Computed values

strontium calcium phosphide (Sr₂Ca₆P) [Fm3̄m, No. 225]; r2SCAN; CIE L* 74; CIE a* -3; b* coordinate in CIELAB colour space 17; CIE 1976 a,b chroma 17
zinc vanadium oxide (ZnV₃O₇) [Pnma, No. 62]; r2SCAN+U; principal component of the electric field gradient at the zinc site 6.37 ×10²¹ V/m²; Zn-site field-gradient asymmetry parameter 0.21; Zn quadrupolar coupling magnitude 18.8 MHz; maximum zinc nuclear quadrupole resonance (NQR) frequency 5.59 MHz